Simulation summary

monoclinic MgCdTe2 [Cm] was studied in r2SCAN+rVV10 and r2SCAN, where its 44 component of the elastic stiffness tensor in Voigt notation equals 16.8 GPa, its 55 component of the elastic stiffness tensor in Voigt notation equals 13.9 GPa, its 66 component of the elastic stiffness tensor in Voigt notation equals 9.9 GPa, its 15 component of the elastic stiffness tensor in Voigt notation equals 1.9 GPa, its 25 component of the elastic stiffness tensor in Voigt notation equals 4.3 GPa and its 35 component of the elastic stiffness tensor in Voigt notation equals -6.2 GPa.
Within r²SCAN, γ-Cu2V2O7 is found to have a 44 component of the elastic stiffness tensor in Voigt notation of 42.7 GPa, a 55 component of the elastic stiffness tensor in Voigt notation of 58.3 GPa, a 66 component of the elastic stiffness tensor in Voigt notation of 46.7 GPa, a 14 component of the elastic stiffness tensor in Voigt notation of -3.7 GPa, a 15 component of the elastic stiffness tensor in Voigt notation of 33.6 GPa and a 16 component of the elastic stiffness tensor in Voigt notation of 9.3 GPa.
NbMo2Si6 [C222] was studied in r²SCAN, where its 11 component of the elastic stiffness tensor in Voigt notation equals 405 GPa, its 12 component of the elastic stiffness tensor in Voigt notation equals 72.4 GPa, its 13 component of the elastic stiffness tensor in Voigt notation equals 111 GPa, its 22 component of the elastic stiffness tensor in Voigt notation equals 427 GPa, its 23 component of the elastic stiffness tensor in Voigt notation equals 102 GPa and its 33 component of the elastic stiffness tensor in Voigt notation equals 472 GPa.
monoclinic Er2OS2 [P2_1/c] was studied in r²SCAN, where its 11 component of the elastic stiffness tensor in Voigt notation equals 161 GPa, its 12 component of the elastic stiffness tensor in Voigt notation equals 72.1 GPa, its 13 component of the elastic stiffness tensor in Voigt notation equals 60.2 GPa, its 22 component of the elastic stiffness tensor in Voigt notation equals 174 GPa, its 23 component of the elastic stiffness tensor in Voigt notation equals 87.7 GPa and its 33 component of the elastic stiffness tensor in Voigt notation equals 163 GPa.
CuPtRhS4 [Imma] was studied in r²SCAN, where its 44 component of the elastic stiffness tensor in Voigt notation equals 55.0 GPa, its 55 component of the elastic stiffness tensor in Voigt notation equals 52.8 GPa and its 66 component of the elastic stiffness tensor in Voigt notation equals 48.6 GPa.
Within r²SCAN, triclinic BaCdP2O7 [P-1] is found to have a 24 component of the elastic stiffness tensor in Voigt notation of -3.3 GPa, a 25 component of the elastic stiffness tensor in Voigt notation of 8.5 GPa, a 26 component of the elastic stiffness tensor in Voigt notation of -4.7 GPa, a 34 component of the elastic stiffness tensor in Voigt notation of -4.8 GPa, a 35 component of the elastic stiffness tensor in Voigt notation of -12.8 GPa and a 36 component of the elastic stiffness tensor in Voigt notation of -5.2 GPa.
monoclinic LaPdScS3 [P2_1/m] was studied in r²SCAN, where its 44 component of the elastic stiffness tensor in Voigt notation equals 40.4 GPa, its 55 component of the elastic stiffness tensor in Voigt notation equals 22.3 GPa, its 66 component of the elastic stiffness tensor in Voigt notation equals 65.4 GPa, its 15 component of the elastic stiffness tensor in Voigt notation equals -8.9 GPa, its 25 component of the elastic stiffness tensor in Voigt notation equals 5.1 GPa and its 35 component of the elastic stiffness tensor in Voigt notation equals -5.2 GPa.
Within r²SCAN, trigonal Pt2ZnGa2 [P-3m1] is found to have a 11 component of the elastic stiffness tensor in Voigt notation of 212 GPa, a 12 component of the elastic stiffness tensor in Voigt notation of 117 GPa, a 13 component of the elastic stiffness tensor in Voigt notation of 123 GPa, a 33 component of the elastic stiffness tensor in Voigt notation of 255 GPa, a 44 component of the elastic stiffness tensor in Voigt notation of 46.4 GPa and a 14 component of the elastic stiffness tensor in Voigt notation of -11.9 GPa.
Within r2SCAN+rVV10, triclinic CoOs(NH3)6(SCN)6 [P-1] is found to have a 45 component of the elastic stiffness tensor in Voigt notation of 0.7 GPa, a 46 component of the elastic stiffness tensor in Voigt notation of 2.5 GPa and a 56 component of the elastic stiffness tensor in Voigt notation of 1.3 GPa.
Within r²SCAN, monoclinic Ba3Pt2Au4 [C2/m] is found to have a 11 component of the elastic stiffness tensor in Voigt notation of 82.1 GPa, a 12 component of the elastic stiffness tensor in Voigt notation of 57.0 GPa, a 13 component of the elastic stiffness tensor in Voigt notation of 39.0 GPa, a 22 component of the elastic stiffness tensor in Voigt notation of 107 GPa, a 23 component of the elastic stiffness tensor in Voigt notation of 58.4 GPa and a 33 component of the elastic stiffness tensor in Voigt notation of 86.3 GPa.
monoclinic YSc2 [C2/m] was studied in r²SCAN, where its 44 component of the elastic stiffness tensor in Voigt notation equals 33.0 GPa, its 55 component of the elastic stiffness tensor in Voigt notation equals 27.3 GPa, its 66 component of the elastic stiffness tensor in Voigt notation equals 30.9 GPa, its 15 component of the elastic stiffness tensor in Voigt notation equals -5.4 GPa, its 25 component of the elastic stiffness tensor in Voigt notation equals 10.6 GPa and its 35 component of the elastic stiffness tensor in Voigt notation equals 5.5 GPa.
Within r²SCAN, monoclinic SrHg2Sn2 [C2/m] is found to have a 46 component of the elastic stiffness tensor in Voigt notation of -5.0 GPa.
Ti2Nb3Pd [P-1] was studied in r²SCAN, where its 24 component of the elastic stiffness tensor in Voigt notation equals -0.9 GPa, its 25 component of the elastic stiffness tensor in Voigt notation equals 1.9 GPa, its 26 component of the elastic stiffness tensor in Voigt notation equals 4.8 GPa, its 34 component of the elastic stiffness tensor in Voigt notation equals 0.7 GPa, its 35 component of the elastic stiffness tensor in Voigt notation equals -0.3 GPa and its 36 component of the elastic stiffness tensor in Voigt notation equals -4.5 GPa.
Within r²SCAN, orthorhombic SrLaCuGe3 [Fmmm] is found to have a 11 component of the elastic stiffness tensor in Voigt notation of 152 GPa, a 12 component of the elastic stiffness tensor in Voigt notation of 34.0 GPa, a 13 component of the elastic stiffness tensor in Voigt notation of 45.7 GPa, a 22 component of the elastic stiffness tensor in Voigt notation of 113 GPa, a 23 component of the elastic stiffness tensor in Voigt notation of 30.1 GPa and a 33 component of the elastic stiffness tensor in Voigt notation of 155 GPa.
orthorhombic Mg2ZnSnF8 [Cmmm] was studied in r²SCAN, where its 44 component of the elastic stiffness tensor in Voigt notation equals 11.1 GPa, its 55 component of the elastic stiffness tensor in Voigt notation equals 45.4 GPa and its 66 component of the elastic stiffness tensor in Voigt notation equals 10.8 GPa.
hexagonal Sc3MnAl3Si2 [P-62m] was studied in r²SCAN, where its 11 component of the elastic stiffness tensor in Voigt notation equals 191 GPa, its 12 component of the elastic stiffness tensor in Voigt notation equals 39.2 GPa, its 13 component of the elastic stiffness tensor in Voigt notation equals 71.1 GPa, its 33 component of the elastic stiffness tensor in Voigt notation equals 175 GPa and its 44 component of the elastic stiffness tensor in Voigt notation equals 98.0 GPa.
rhombohedral Te [R-3] was studied in r2SCAN+rVV10, where its 11 component of the elastic stiffness tensor in Voigt notation equals 55.4 GPa, its 12 component of the elastic stiffness tensor in Voigt notation equals 9.5 GPa, its 13 component of the elastic stiffness tensor in Voigt notation equals 14.9 GPa, its 33 component of the elastic stiffness tensor in Voigt notation equals 20.1 GPa, its 44 component of the elastic stiffness tensor in Voigt notation equals 16.0 GPa and its 14 component of the elastic stiffness tensor in Voigt notation equals 2.7 GPa.
Within r2SCAN+U, triclinic CoFeV4O12 [P1] is found to have a 44 component of the elastic stiffness tensor in Voigt notation of 27.6 GPa, a 55 component of the elastic stiffness tensor in Voigt notation of 27.2 GPa, a 66 component of the elastic stiffness tensor in Voigt notation of 28.4 GPa, a 14 component of the elastic stiffness tensor in Voigt notation of 1.4 GPa, a 15 component of the elastic stiffness tensor in Voigt notation of -1.4 GPa and a 16 component of the elastic stiffness tensor in Voigt notation of 1.2 GPa.
Within r²SCAN, monoclinic La6YIn2 [C2/m] is found to have a 11 component of the elastic stiffness tensor in Voigt notation of 48.8 GPa, a 12 component of the elastic stiffness tensor in Voigt notation of 23.0 GPa, a 13 component of the elastic stiffness tensor in Voigt notation of 23.3 GPa, a 22 component of the elastic stiffness tensor in Voigt notation of 52.4 GPa, a 23 component of the elastic stiffness tensor in Voigt notation of 30.6 GPa and a 33 component of the elastic stiffness tensor in Voigt notation of 54.4 GPa.
monoclinic CaMn4O6 [P2_1] was studied in r2SCAN+U and HSE06, where its 46 component of the elastic stiffness tensor in Voigt notation equals -6.1 GPa.
Within r²SCAN, Sc3RhO [Cmcm] is found to have a 11 component of the elastic stiffness tensor in Voigt notation of 170 GPa, a 12 component of the elastic stiffness tensor in Voigt notation of 104 GPa, a 13 component of the elastic stiffness tensor in Voigt notation of 81.5 GPa, a 22 component of the elastic stiffness tensor in Voigt notation of 182 GPa, a 23 component of the elastic stiffness tensor in Voigt notation of 112 GPa and a 33 component of the elastic stiffness tensor in Voigt notation of 186 GPa.
Within r²SCAN, tetragonal WFeIr2 [I4/mmm] is found to have a 11 component of the elastic stiffness tensor in Voigt notation of 420 GPa, a 12 component of the elastic stiffness tensor in Voigt notation of 246 GPa, a 13 component of the elastic stiffness tensor in Voigt notation of 237 GPa, a 33 component of the elastic stiffness tensor in Voigt notation of 505 GPa, a 44 component of the elastic stiffness tensor in Voigt notation of 193 GPa and a 66 component of the elastic stiffness tensor in Voigt notation of 246 GPa.
monoclinic Zr6As2S [C2/m] was studied in r²SCAN, where its 46 component of the elastic stiffness tensor in Voigt notation equals 11.9 GPa.
Within r²SCAN, Sc2PtAuGe2 [P3m1] is found to have a 11 component of the elastic stiffness tensor in Voigt notation of 215 GPa, a 12 component of the elastic stiffness tensor in Voigt notation of 144 GPa, a 13 component of the elastic stiffness tensor in Voigt notation of 69.8 GPa, a 33 component of the elastic stiffness tensor in Voigt notation of 166 GPa, a 44 component of the elastic stiffness tensor in Voigt notation of 63.8 GPa and a 14 component of the elastic stiffness tensor in Voigt notation of 3.1 GPa.